* Al<sub>4</sub>Rh<sub>2</sub>La<sub>3</sub> in C2/m: r2SCAN meta-GGA shear modulus of elasticity 32.4 GPa, elastic modulus 84.5 GPa, negative ratio of transverse to axial strain 0.30, ρ 5.89 g/cm³, incompressibility K 71.4 GPa, A<sub>U</sub> 0.47
* Pt<sub>2</sub>LaSrGe<sub>4</sub> in Amm2: r2SCAN meta-GGA shear modulus of elasticity 39.0 GPa, elastic modulus 103 GPa, negative ratio of transverse to axial strain 0.32, ρ 8.78 g/cm³, incompressibility K 92.1 GPa, A<sub>U</sub> 0.21
* Ir<sub>2</sub>FeMg in Fm-3m: r2SCAN meta-GGA shear modulus of elasticity 108 GPa, elastic modulus 277 GPa
* CaZn in Cmcm: r2SCAN meta-GGA shear modulus of elasticity 14.7 GPa, elastic modulus 38.6 GPa, negative ratio of transverse to axial strain 0.31, ρ 3.35 g/cm³, incompressibility K 34.2 GPa, A<sub>U</sub> 1.5 [measured: density 3.23 g/cm³ (CrB type, X-ray density, X-ray diffraction)]